Calculated properties

| Compound | Space group | Theory | Result |
|---|---|---|---|
| Na₃B₄C₄ | P-6m2, #187 | DFT-r2SCAN | volume of the conventional unit cell 111.8 Å³; number of atoms in the cell 11 |
| CaIrAlO₆ | P-31c, #163 | DFT-r2SCAN | volume of the conventional unit cell (Z = 2) 219.5 Å³ |
| SnGeSiN₄ | P2₁/m, #11 | DFT (LDA) | volume of the conventional unit cell 179.1 Å³; number of atoms in the cell 14; volume per atom 12.79 Å³ |
| BaLa₂Pt | R3m, #160 | HSE12s | volume of the conventional unit cell (hexagonal axes) 507.8 Å³; number of formula units Z 3 |
| Sr2HfZrO6 | Fm-3m | MACE-MPA-0+D3(BJ) (machine-learned potential) | volume of the conventional unit cell 570.3 Å³; number of formula units Z 4 |
| Pd₂Ni₃In₃ | P-62m, #189 | DFT-r2SCAN | volume of the conventional unit cell 128.6 Å³; number of atoms in the cell 8 |
| HgBeS₂ | Cm, #8 | DFT-r2SCAN | volume of the conventional unit cell 309.1 Å³; number of atoms in the cell 16 |
| CsZr₃F₁₃ | P-3m1, #164 | r2SCAN+rVV10 | volume of the conventional unit cell 518.2 Å³; number of atoms in the cell 34 |
| TiTa₂Mo₄ | C2/m, #12 | PET-OMAD-S (machine-learned potential) | volume of the conventional unit cell (14 atoms) 223.9 Å³ |
| K₂TaNbO₆ | P4mm, #99 | DFT-r2SCAN | volume of the conventional unit cell 128.3 Å³; number of formula units Z 1; volume per atom 12.83 Å³ |
| MoNb₂CN₂ | P3m1, #156 | DFT-r2SCAN | volume of the conventional unit cell 64.53 Å³; number of atoms in the cell 6 |
| Ru₄Rh₄Pt | I4/mmm, #139 | DFT-r2SCAN | volume of the conventional unit cell 248.4 Å³; number of atoms in the cell 18 |